Calculations on CuInSnSe₄ (space group Imma) with r²SCAN+rVV10 yield a bulk elastic modulus of 68 GPa.

With r2SCAN meta-GGA, we obtain for Y2NiIrSi4 (space group Amm2) a 3p-projected electron count per Si site in the occupied bands of 2.9 and a Si 3p-band center vs. E_F (occupied states) of -3.88 eV.

Calculations on Mg vacancy in Mg2Ga2SeS4 (space group P-3m1) with r²SCAN+rVV10 with HSE06 band edges yield a transition level (2+/0) above E_v of 0.27 eV, a transition level (2+/0) below E_c of 1.07 eV, an acceptor level (0/−) above E_v of 0.39 eV, an acceptor level (0/−) below E_c of 0.95 eV, a double acceptor level (−/2−) above E_v of 0.44 eV and a double acceptor level (−/2−) below E_c of 0.90 eV.

Calculations on Y₆Ag₅Au (space group Cmmm) with r2SCAN meta-GGA yield a volume-normalized absorption cross section of a small nanosphere in water (400–700 nm) of 34 μm²/μm³ and a volume-normalized absorption cross section of a small nanosphere in water (700–1350 nm) of 7.2 μm²/μm³.

Calculations on C at the P position in Ba₃In₂P₄ (space group C2/c) (at (0.16, 0.09, 0.57), Wyckoff 8f, defect E_form minimized over allowed chemical potentials) with r²SCAN+rVV10 with HSE06 band edges yield a formation energy in the +3 charge state with the Fermi level at the valence band maximum of 3.06 eV, a formation energy in the +2 charge state with the Fermi level at the valence band maximum of 3.04 eV, a formation energy in the 0 charge state with the Fermi level at the valence band maximum of 3.32 eV and a formation energy in the -1 charge state with the Fermi level at the valence band maximum of 3.87 eV.

With r²SCAN with HSE06 band edges, we obtain for NbPd3 on c-BN(001) (remark: this method failed its lab check) a Schottky barrier to the conduction band of 3.01 eV and a Schottky barrier to the valence band of 2.77 eV.

Calculations on Tl₂VF₆ (space group C2/m) with r²SCAN+U yield a magnetization M of 0.11 μ_B/atom.

Calculations on NaCaBr3 (space group R-3) with r²SCAN+rVV10 yield an E_above_hull of 6 meV per atom, an atomisation energy per atom of 3.65 eV atom⁻¹ and a density ρ of 3.30 g/cm^3.

Calculations on Ti2ZnGe3 (space group Amm2) with ab initio molecular dynamics (r²SCAN, at a learned potential's melting point) yield a mean atomic volume of the crystal at the computed melting point from first-principles molecular dynamics of 16.39 Å³ per atom.

Calculations on F at the Se position in YSbSe₃ (space group P2₁/m) (Wyckoff position 2e (0.1, 0.25, 0.66), at the chemical potential limit most favorable to the defect) with r²SCAN+rVV10 with HSE06 band edges yield a defect formation enthalpy with the Fermi energy at midgap of 1.14 eV.

Calculations on MgSnO₃ (space group Pnma) with HSE06 hybrid DFT yield an atomic volume of 10.9 Å³ per atom.

With HSE06 hybrid DFT, we obtain for Al at the Sc position in non-crystalline ScO (atomic ratio Sc:O = 40:60) (mean value for the sites sampled) (remark: this method missed its lab check; a learned potential made the glass; only 1 of 6 sites gave a value) a vertical charge transition level above the VBM, charge +1 to 0 of 2.45 eV, a vertical (Franck–Condon) +1 → 0 transition level below the CBM of 3.07 eV, a vertical charge transition level above the VBM, charge -1 to 0 of 2.82 eV and a vertical (Franck–Condon) -1 → 0 transition level below the CBM of 2.69 eV.